Calculated properties

Cr₇Ir in No. 123 / SevenNet-0 (machine-learned potential) / unit cell volume 95.90 Å³ / number of atoms in the cell 8 / volume per atom 11.99 Å³
Mg₂GeO₄ in No. 122 / r²SCAN / unit cell volume 338.1 Å³ / number of atoms in the cell 28
NbW₃S₄Se₄ in No. 6 / GFN1-xTB (tight binding) / unit cell volume 211.2 Å³ / number of atoms in the cell 12
LiMg3Zn6Al2 in R3m / r²SCAN / unit cell volume (hexagonal axes) 590.0 Å³ / number of formula units Z 3
Zr₂AuAg in No. 47 / AM05 / unit cell volume (Z = 1) 75.54 Å³
Li2Zr(CN2)3 in R-3c / r2SCAN+rVV10 / unit cell volume (hexagonal axes) 816.5 Å³ / number of atoms in the cell 72
V2In in I4/mmm / r²SCAN / unit cell volume (6 atoms) 95.23 Å³
Cs₂TaCl₆ in No. 225 / SevenNet-l3i5 (machine-learned potential) / unit cell volume 1215 Å³ / number of atoms in the cell 36
β-Sn in I41/amd / LDA / unit cell volume (4 atoms) 104.1 Å³ / volume per atom 26.04 Å³
ScCa₂BiO₆ in No. 146 / mBEEF / unit cell volume (hexagonal axes) 406.3 Å³ / number of formula units Z 3 / volume per atom 13.54 Å³
CrF₂ in No. 14 / GGA-PBE / unit cell volume (6 atoms) 83.76 Å³
WMoP₃Sb in No. 8 / r²SCAN / unit cell volume (12 atoms) 197.1 Å³ / volume per atom 16.43 Å³
BaZn(CO3)F2 in P63/m / r²SCAN / unit cell volume (Z = 2) 200.2 Å³ / volume per atom 12.51 Å³
Ca₂PdSnO₆ in No. 11 / r²SCAN / unit cell volume (20 atoms) 236.0 Å³
KHCl₂ in No. 12 / HSE / unit cell volume 252.1 Å³ / number of formula units Z 2
SiGe₃C₄ in No. 215 / SevenNet-0 (machine-learned potential) / unit cell volume 94.07 Å³ / number of formula units Z 1
BaAlSi in No. 187 / PBE+D3(BJ) / unit cell volume (3 atoms) 81.13 Å³
MnP-type WP in Pnma / r2SCAN+SOC / unit cell volume (8 atoms) 116.3 Å³ / volume per atom 14.54 Å³
Sr2SiO4 in I4/mmm / GGA-PBEsol / unit cell volume 167.0 Å³ / number of atoms in the cell 14
GeTe₂ in No. 122 / SOGGA / unit cell volume (12 atoms) 365.4 Å³
BiSc₂NpO₈ in No. 65 / r²SCAN / unit cell volume (Z = 2) 319.7 Å³
BaSr₂CdTe₄ in No. 10 / GGA-PBEsol / unit cell volume 285.3 Å³ / number of atoms in the cell 8
SrZnSnSe₄ in No. 23 / r2SCAN+rVV10 / unit cell volume (Z = 2) 386.0 Å³ / volume per atom 27.57 Å³
Pd4Pt2Si3 in Amm2 / PET-OMat-S (machine-learned potential) / unit cell volume 263.5 Å³ / number of atoms in the cell 18
NbGe in Fm-3m / GGA-PBE / unit cell volume 145.6 Å³ / number of formula units Z 4
Pd8AuIn2 in Immm / r²SCAN / unit cell volume 364.4 Å³ / number of formula units Z 2
ZnN₂H₄Te in No. 4 / r2SCAN+rVV10 / unit cell volume (16 atoms) 204.3 Å³ / volume per atom 12.77 Å³
MgNi₃O₆ in No. 2 / r²SCAN / unit cell volume (Z = 2) 202.8 Å³
MgHfN₂ in No. 156 / r²SCAN / unit cell volume (4 atoms) 49.69 Å³
ThAsS in No. 129 / MACE-MPA-0 (machine-learned potential) / unit cell volume 134.2 Å³ / number of atoms in the cell 6 / volume per atom 22.38 Å³
NbW₆ in No. 69 / GGA-PBEsol / unit cell volume (28 atoms) 445.7 Å³
Ag₂SnCdCl₆ in No. 146 / MS1 / unit cell volume (hexagonal axes, 30 atoms) 792.2 Å³